{"formula": "D023 ZrAl3", "sg": "I4/mmm, no. 139", "xc": "B3LYP", "volume of the unit cell [Å³]": 282.7, "number of atoms in the cell": 16}
{"formula": "BAlSb2", "sg": "R3m", "xc": "PBE", "unit cell volume (hexagonal axes) [Å³]": 290.7, "number of atoms in the cell": 12}
{"formula": "Ca6Mg2CuAg3", "sg": "I4mm, no. 107", "xc": "r2SCAN+SOC", "cell volume (Z = 2) [Å³]": 639.0, "volume per atom [Å³]": 26.63}
{"formula": "Sr3SnSe4", "sg": "R3m, no. 160", "xc": "r2SCAN+rVV10", "unit cell volume (hexagonal axes) [Å³]": 722.9, "number of atoms in the cell": 24}
{"formula": "BeZn3Se2Te2", "sg": "Pmm2", "xc": "r²SCAN", "volume of the conventional unit cell (Z = 1) [Å³]": 192.7}
{"formula": "Se", "sg": "P3121, no. 152", "xc": "PBE+D3(BJ)", "volume of the unit cell [Å³]": 72.57, "number of atoms in the cell": 3}
{"formula": "BaNbAs2", "sg": "P63/mmc, no. 194", "xc": "SevenNet-l3i5 (machine-learned potential)", "unit cell volume (Z = 2) [Å³]": 205.5, "volume per atom [Å³]": 25.69}
{"formula": "InAlB2N4", "sg": "I-42m, no. 121", "xc": "r²SCAN", "volume of the conventional unit cell [Å³]": 144.3, "number of formula units Z": 2, "volume per atom [Å³]": 9.019}
{"formula": "Ti6In2N", "sg": "P-3m1, no. 164", "xc": "PBEsol", "unit cell volume (9 atoms) [Å³]": 142.3}
{"formula": "InGa3Al4Sb8", "sg": "R3m", "xc": "HSE06", "unit cell volume (hexagonal axes, 48 atoms) [Å³]": 1434}
{"formula": "Na3Ba2Os2O12", "sg": "Pmm2, no. 25", "xc": "r²SCAN", "cell volume (Z = 1) [Å³]": 282.3}
{"formula": "KLi2Sb", "sg": "Fm-3m, no. 225", "xc": "r2SCAN+rVV10", "conventional cell volume (16 atoms) [Å³]": 368.0}